Computed values

r2SCAN+U predicts that FeTiO3 in P1 has a unit-cell volume (Z = 4) of 212.4 Å³.